Computed values

formula	space group	theory	result
NbMnRuIr	F-43m	PBEsol	total spin moment 4.73 μB/formula unit
Sc2Ni3ZnSb3	Imm2	r2SCAN+rVV10	magnetic moment 0.00 μB per formula unit